First-principles data

Q: What does HSE06 give for LaO6Sc3 (R3)?
A: The volume of the unit cell (hexagonal axes, 30 atoms) is 382.0 Å³.

Task: estimate the r2SCAN result for As2CoSc2 (P6_3/mmc).
Answer: volume of the unit cell (10 atoms) 175.2 Å³ and volume per atom 17.52 Å³

Q: What does PBE give for AlO2Rb (P2_12_12_1)?
A: The volume of the unit cell is 256.3 Å³ and the number of atoms in the cell is 16.

Q: What does HSEsol give for Bi2Nb2O9Sr (Cmc2_1)?
A: The volume of the unit cell (56 atoms) is 753.8 Å³.

Task: estimate the MACE-MPA-0 (machine-learned potential) result for β-Sn3N4 (P63/m).
Answer: volume of the unit cell (14 atoms) 239.0 Å³ and volume per atom 17.07 Å³

Task: estimate the r2SCAN result for Ni2CuZn (P4/mmm).
Answer: volume of the unit cell 90.16 Å³ and number of formula units Z 2

Task: estimate the r²SCAN+D3(BJ) result for ordered MoS0.5Se0.5Te (P3m1).
Answer: volume of the unit cell (6 atoms) 132.8 Å³

Q: What does PBEsol give for KSc3Bi2Te2 (R-3m)?
A: The volume of the unit cell (hexagonal axes, Z = 3) is 692.4 Å³.

Task: estimate the r2SCAN result for MgZrNi4 (F-43m).
Answer: volume of the unit cell 314.8 Å³ and number of atoms in the cell 24

Q: What does PBEsol give for YLiGa (C2/m) (remark: doubtful: two programs disagree under PBEsol)?
A: The volume of the unit cell is 241.3 Å³, the number of atoms in the cell is 12 and the volume per atom is 20.11 Å³.

Task: estimate the r²SCAN+rVV10 result for Cu2NaSe4V (Ama2).
Answer: volume of the unit cell 737.6 Å³ and number of formula units Z 4

Q: What does SCAN give for ordered NbW0.5Mo0.5 (P4mm)?
A: The volume of the unit cell is 66.20 Å³, the number of atoms in the cell is 4 and the volume per atom is 16.55 Å³.

Task: estimate the PBEsol result for AgCu4Ir (P3m1).
Answer: volume of the unit cell 77.41 Å³ and number of formula units Z 1

Q: What does GAM give for Fe2Ni3Pd3 (Pmmm)?
A: The volume of the unit cell (Z = 1) is 107.3 Å³.

Task: estimate the r²SCAN+rVV10 result for InTe2 (P-3m1).
Answer: volume of the unit cell (3 atoms) 90.18 Å³

Task: estimate the PBEsol result for MoPt2 (Cmmm).
Answer: volume of the unit cell 90.57 Å³ and number of formula units Z 2